According to r2SCAN+rVV10, the interchange of one Mg atom and one Te atom in Mg₃TeSe₂ (space group Cc) (charge: 0) (remark: ends as another defect, in which an exchanged atom lies far from the site that it was given) has an energy cost of swapping two nearby atoms of 6.43 eV.
At the r2SCAN+rVV10 level, Ag and Zn on each other's sites in AgZn2AlTe4 (space group I-42m) (charge: 0) shows an energy cost of swapping two nearby atoms of 0.27 eV.
According to DFT-r2SCAN, the interchange of one Ag atom and one In atom in silver indium tungsten oxide (AgInW₂O₈) (space group P2/c) (charge: 0) has an energy cost of swapping two nearby atoms of 0.95 eV.
According to r2SCAN+rVV10, the interchange of one Hf atom and one Se atom in 1T-hafnium(IV) selenide (charge: 0) (remark: ends as another defect, in which an exchanged atom lies far from the site that it was given) has an energy cost of swapping two nearby atoms of 9.02 eV.